Simulation summary

Rb2PtCl6 (111) grown on hexagonal MoTe2 (0001) by r2SCAN+rVV10 → work of separation 0.274 J/m², shortest distance across 3.79 Å, interface dipole -0.0102 eV
Fm-3m Ar(100) on R-3m BaTiF6(10-10) by r2SCAN+rVV10 → work of separation 0.0848 J/m², shortest distance across 3.35 Å, interface dipole 0.0252 eV
I41/amd LuPO4(100) on C2/c Y2GeO5(20-1) by r2SCAN+rVV10 → work of separation 1.11 J/m², shortest distance across 2.08 Å, interface dipole 0.585 eV
Pm-3m YPt3(100) on C2/m Y2Si2O7(110) by r2SCAN+rVV10 (remark: this method failed a lab check: work of separation) → work of separation 1.28 J/m²
LaOF (100) grown on SrTiO3 (110), coincidence cell 3 by r2SCAN+rVV10 → work of separation 1.03 J/m², shortest distance across 2.40 Å, interface dipole -1.16 eV
Cmce P(010) on I-42d CuInSe2(101) by r2SCAN+rVV10 → work of separation 0.356 J/m², shortest distance across 2.21 Å, interface dipole -0.483 eV
P-3m1 PtSe2(0001) on I4/mmm Gd2BiO2(001) by r2SCAN+rVV10 → work of separation 2.24 J/m², shortest distance across 2.88 Å, contact potential 1.03 eV
TaO2 (100) grown on VH2 (111) by r2SCAN+rVV10 → work of separation 1.78 J/m², shortest distance across 1.83 Å, contact potential -0.35 eV
Nb4AlC3 (0001) grown on Al (111) by r2SCAN+rVV10 → work of separation 3.73 J/m², shortest distance across 2.70 Å, contact potential 0.498 eV
Cu2CdGeTe4 (001) grown on Ge (100) by r2SCAN+rVV10 → work of separation 0.88 J/m², shortest distance across 2.36 Å, interface dipole 0.12 eV
Ge (110) grown on Si (110), coincidence cell 3 by r2SCAN+rVV10 → work of separation 3.22 J/m², shortest distance across 2.39 Å
Cmcm BaPd(010) on Fm-3m PtIn2(110), fit 2 by r2SCAN+rVV10 → work of separation 1.43 J/m², shortest distance across 2.82 Å, contact potential -2.26 eV
MoN (10-11) grown on NbB (111) by r2SCAN+rVV10 → work of separation 4.51 J/m², shortest distance across 1.98 Å, contact potential -0.41 eV
NaInSe2 (10-14) grown on MoSe2 (0001) by r2SCAN+rVV10 → work of separation 0.312 J/m², shortest distance across 3.51 Å, interface dipole -0.0320 eV
TaN (10-10) [P-62m] grown on TaP (101) by r2SCAN+rVV10 → work of separation 3.33 J/m², shortest distance across 1.78 Å, contact potential -0.214 eV
Nb3Te (100) grown on AlInP2 (100) [zincblende (110)] by r2SCAN+rVV10 (remark: this method failed a lab check: work of separation) → work of separation 2.22 J/m²